CrTeS₄ (P2/m, monoclinic), T/K = 600 by r²SCAN+rVV10 → 50% quantile of the κL-weighted phonon frequency distribution for a 100 nm grain size 78 cm⁻¹, 90% quantile of the κL-weighted phonon frequency distribution for a 100 nm grain size 171 cm⁻¹